| crystal | symmetry | theory | result |
|---|---|---|---|
| Li2TaNbO6 | Amm2 | SevenNet-0 (machine-learned potential) | unit cell volume (20 atoms) 293.4 Å³ |
| TaVW2 | P2/m | PET-OMat-S (machine-learned potential) | unit cell volume 127.9 Å³; number of atoms in the cell 8 |